With r2SCAN+U, we obtain for orthorhombic MoO(PO4) (Pnma) an electric field gradient Vzz at Mo of 15.8 ×10²¹ V/m², a η of the EFG at Mo of 0.21, a size of the Mo NMR quadrupolar coupling CQ of 8.43 MHz, a highest-frequency Mo NQR line of 2.51 MHz, an electric field gradient Vzz at P of 1.39 ×10²¹ V/m² and a η of the EFG at P of 0.92.
With r²SCAN, we obtain for tetragonal MnPd5Ge (P4/mmm) an electric field gradient Vzz at Mn of -0.40 ×10²¹ V/m², a η of the EFG at Mn of 0.00, a size of the Mn NMR quadrupolar coupling CQ of 3.18 MHz, a highest-frequency Mn NQR line of 0.953 MHz, an electric field gradient Vzz at Ge of -0.46 ×10²¹ V/m² and a η of the EFG at Ge of 0.00.
Calculations on orthorhombic NbRuSi (Pnma) with r²SCAN yield an electric field gradient Vzz at Nb of 3.98 ×10²¹ V/m², a η of the EFG at Nb of 0.77, a size of the Nb NMR quadrupolar coupling CQ of 30.8 MHz, a highest-frequency Nb NQR line of 4.88 MHz, an electric field gradient Vzz at Ru of 1.49 ×10²¹ V/m² and a η of the EFG at Ru of 0.03.
With r²SCAN, we obtain for langasite-type La3Zn3Ge2SbO14 an electric field gradient Vzz at La of -14.0 ×10²¹ V/m², a η of the EFG at La of 0.40, a size of the La NMR quadrupolar coupling CQ of 69.8 MHz, a highest-frequency La NQR line of 14.7 MHz, an electric field gradient Vzz at Zn of -6.96 ×10²¹ V/m² and a η of the EFG at Zn of 0.23.
With r2SCAN+rVV10, we obtain for Cs2NaTl3Cl6 (C2/m) an electric field gradient Vzz at Cs of 3.41 ×10²¹ V/m², a η of the EFG at Cs of 0.51, a size of the Cs NMR quadrupolar coupling CQ of 0.283 MHz, a highest-frequency Cs NQR line of 0.059 MHz, an electric field gradient Vzz at Na of 0.60 ×10²¹ V/m² and a η of the EFG at Na of 0.46.
Calculations on orthorhombic CuSc6S4 (Cmcm) with r²SCAN yield an electric field gradient Vzz at Cu of -3.19 ×10²¹ V/m², a η of the EFG at Cu of 0.07, a size of the Cu NMR quadrupolar coupling CQ of 17.0 MHz and a highest-frequency Cu NQR line of 8.50 MHz.
Calculations on cubic BaPt2 (Fd-3m) with r²SCAN yield an electric field gradient Vzz at Ba of 0.00 ×10²¹ V/m².
Calculations on tetragonal Pd12CuAl3 (P4/mmm) with r²SCAN yield an electric field gradient Vzz at Cu of 0.28 ×10²¹ V/m², a η of the EFG at Cu of 0.00, a size of the Cu NMR quadrupolar coupling CQ of 1.50 MHz and a highest-frequency Cu NQR line of 0.752 MHz.
With r²SCAN, we obtain for triclinic Ni2Pd6Cu3 (P-1) an electric field gradient Vzz at Ni of 0.89 ×10²¹ V/m², a η of the EFG at Ni of 0.33, a size of the Ni NMR quadrupolar coupling CQ of 3.50 MHz and a highest-frequency Ni NQR line of 1.78 MHz.
Calculations on tetragonal Nb2RhZn (P4/mmm) with r²SCAN yield an electric field gradient Vzz at Nb of 1.23 ×10²¹ V/m², a η of the EFG at Nb of 0.44, a size of the Nb NMR quadrupolar coupling CQ of 9.51 MHz, a highest-frequency Nb NQR line of 1.56 MHz, an electric field gradient Vzz at Rh of -3.87 ×10²¹ V/m² and a η of the EFG at Rh of 0.00.
With r²SCAN, we obtain for orthorhombic Ti2NbPt3 (Imma) an electric field gradient Vzz at Nb of 0.82 ×10²¹ V/m², a size of the Nb NMR quadrupolar coupling CQ of 6.37 MHz and a highest-frequency Nb NQR line of 1.06 MHz.
With r²SCAN, we obtain for SrAu10Sn (Pmmm) an electric field gradient Vzz at Sr of 4.29 ×10²¹ V/m², a η of the EFG at Sr of 0.30, a size of the Sr NMR quadrupolar coupling CQ of 31.7 MHz, a highest-frequency Sr NQR line of 5.24 MHz, an electric field gradient Vzz at Sn of 10.0 ×10²¹ V/m² and a η of the EFG at Sn of 0.50.
Calculations on rhombohedral ScP2S6 (R3) with r2SCAN+rVV10 yield an electric field gradient Vzz at Sc of -1.46 ×10²¹ V/m², a η of the EFG at Sc of 0.00, a size of the Sc NMR quadrupolar coupling CQ of 7.79 MHz and a highest-frequency Sc NQR line of 1.67 MHz.
With r²SCAN, we obtain for chrysoberyl (beryllium aluminum oxide) an electric field gradient Vzz at Be of 0.23 ×10²¹ V/m², a η of the EFG at Be of 0.85, a size of the Be NMR quadrupolar coupling CQ of 0.292 MHz and a highest-frequency Be NQR line of 0.162 MHz.
Calculations on TiRu5Ga4 (P4/mmm) with r²SCAN yield an electric field gradient Vzz at Ti of 0.90 ×10²¹ V/m², a η of the EFG at Ti of 0.00, a size of the Ti NMR quadrupolar coupling CQ of 5.38 MHz and a highest-frequency Ti NQR line of 1.15 MHz.
With r²SCAN, we obtain for hexagonal MgIn5 (P-6m2) an electric field gradient Vzz at Mg of -0.03 ×10²¹ V/m².
With r²SCAN, we obtain for hexagonal VPd3 (P63/mmc) an electric field gradient Vzz at V of -1.02 ×10²¹ V/m², a η of the EFG at V of 0.00, a size of the V NMR quadrupolar coupling CQ of 1.28 MHz, a highest-frequency V NQR line of 0.274 MHz, an electric field gradient Vzz at Pd of 4.39 ×10²¹ V/m² and a η of the EFG at Pd of 0.36.
Calculations on V3SiN (Cmcm) with r²SCAN yield an electric field gradient Vzz at Si of 2.27 ×10²¹ V/m², a η of the EFG at Si of 0.95, an electric field gradient Vzz at N of -1.25 ×10²¹ V/m², a η of the EFG at N of 0.48, a size of the N NMR quadrupolar coupling CQ of 0.619 MHz and a highest-frequency N NQR line of 0.538 MHz.
With r²SCAN, we obtain for monoclinic Y2Sc4Ni3C3 (C2/c) an electric field gradient Vzz at Y of 1.62 ×10²¹ V/m² and a η of the EFG at Y of 0.03.
With r²SCAN, we obtain for monoclinic ScPt2Al2 (P21/m) an electric field gradient Vzz at Sc of 7.04 ×10²¹ V/m², a η of the EFG at Sc of 0.04, a size of the Sc NMR quadrupolar coupling CQ of 37.4 MHz and a highest-frequency Sc NQR line of 8.02 MHz.
With r²SCAN, we obtain for rhombohedral Ba2Pd6AlB (R-3m) an electric field gradient Vzz at Ba of -2.46 ×10²¹ V/m², a η of the EFG at Ba of 0.00, a size of the Ba NMR quadrupolar coupling CQ of 14.0 MHz, a highest-frequency Ba NQR line of 7.02 MHz, an electric field gradient Vzz at Pd of -7.94 ×10²¹ V/m² and a η of the EFG at Pd of 0.17.
Calculations on tetragonal Ba3NiO5 (I4/mcm) with r2SCAN+U yield an electric field gradient Vzz at Ni of 4.23 ×10²¹ V/m², a η of the EFG at Ni of 0.04, a size of the Ni NMR quadrupolar coupling CQ of 16.6 MHz and a highest-frequency Ni NQR line of 8.28 MHz.
With r²SCAN, we obtain for Sc5FeCu4 (P4/mmm) an electric field gradient Vzz at Fe of -3.33 ×10²¹ V/m² and a η of the EFG at Fe of 0.00.
With r²SCAN, we obtain for SrMg4In8 (I4/mmm) an electric field gradient Vzz at Sr of 1.45 ×10²¹ V/m², a η of the EFG at Sr of 0.00, a size of the Sr NMR quadrupolar coupling CQ of 10.7 MHz, a highest-frequency Sr NQR line of 1.78 MHz, an electric field gradient Vzz at Mg of -0.27 ×10²¹ V/m² and a η of the EFG at Mg of 0.52.